Calculated properties

Cmcm ZrSi(010) on Fd-3m SrPd2(100) was studied in r2SCAN+rVV10, where its interface separation energy equals 3.01 J/m², its shortest interatomic distance across the interface equals 2.48 Å and its contact potential Vc equals 0.70 eV.
Within r2SCAN shifted to the HSE06 gap, BiCdIrO6 (P-31c) is found to have a refractive index perpendicular to the c axis at 589 nm of 3.07 and a refractive index n in the crystallographic c direction at λ = 589 nm of 2.75.
Cs2I4Pb (C2/m) was studied in MACE-MPA-0 (machine-learned potential), where its E_f equals -1.32 eV atom⁻¹.
Within r²SCAN, Co4CuNb (F-43m) (remark: without LO-TO splitting) is found to have a top zone-centre optical mode of 393 cm⁻¹.
Within PET-OMat-S (machine-learned potential), Mn2OsSi (F-43m) (remark: not the ground state; without LO-TO splitting) is found to have a top zone-centre optical mode of 321 cm⁻¹.
the bcc Nb(100)/rhombohedral CaMgC2O6(10-14) interface was studied in r2SCAN+rVV10 (remark: this method failed a lab check: work of separation), where its interface separation energy equals 0.87 J/m².
Si34Zr3.4O38.2N24.4 glass was studied in r2SCAN+rVV10 (remark: a learned potential made the glass; this method failed its lab check; its conductivities tend to be low), where its harmonic (Allen-Feldman) thermal conductivity at 600 K equals 1.23 W m-1 K-1.
Ca5InMg4 (P4/mmm) was studied in r²SCAN, where its D(EF) equals 0.72 per eV per atom.
MnHfH6 (R-3m) was studied in r2SCAN+rVV10, where its density of electronic states g(E) within roughly 0.2 eV on either side of the Fermi level equals 0.152 states/eV per atom, its DOS spin polarization near EF equals -99.37 % and its maximum site-projected spin moment equals 1.038 μB.
GaRu2Sc (Fm-3m) was studied in r²SCAN, where its average imaginary part of the interband relative permittivity (800–2500 nm) equals 40.
In3PS3 (Pmn21) (temp. 600 K) was studied in r2SCAN+rVV10, where its size of cubic forces relative to harmonic forces in per cent for classical thermal motion equals 27, its percent 4-phonon contribution to τ⁻¹ of heat-carrying phonons equals 42 and its 100 × κC/(κP + κC) equals 11.
Gallium on the indium site in Ga3InN4 (Cm) (at the chemical potentials of the host's decomposition phases) was studied in r2SCAN with HSE06 band edges (remark: Its formation energy is below zero at every Fermi level, so either the crystal takes up this defect in bulk, or a competing phase that would limit it isn't listed), where its E_form at the VBM (q = 0) equals -0.46 eV.
EuPtGe3 (I4mm) was studied in r²SCAN, where its vibrational contribution to the free energy at 50 K equals 23 meV atom⁻¹, its vibrational contribution to the free energy at 100 K equals 18 meV atom⁻¹, its vibrational contribution to the free energy at 200 K equals -7 meV atom⁻¹, its vibrational contribution to the free energy at 298 K equals -43 meV atom⁻¹, its vibrational contribution to the free energy at 600 K equals -197 meV atom⁻¹ and its vibrational contribution to the free energy at 1000 K equals -460 meV atom⁻¹.
The (332) surface of CaZr(AsO4)2 (I-4m2) (ending in O over O and 2 O) was studied in r²SCAN, where its occupied surface-state energy referenced to the valence band top equals 0.38 eV, its surface LUMO depth below the bulk conduction band minimum equals 0.91 eV and its scalar surface stress ½ Tr f (positive if tensile) equals -1.1 N/m.
Fe2ScTa (P4/mmm) was studied in r²SCAN, where its colour parameter L* equals 76, its CIELAB red-green coordinate a* equals 3, its CIE 1976 b* coordinate equals -2 and its metric chroma C*ab equals 4.
Al3CoHf3Si2 (P-62m) was studied in r²SCAN, where its elastic modulus c11 equals 228 GPa, its elastic modulus c12 equals 103 GPa, its elastic modulus c13 equals 94.6 GPa, its elastic modulus c33 equals 248 GPa and its elastic modulus c44 equals 121 GPa.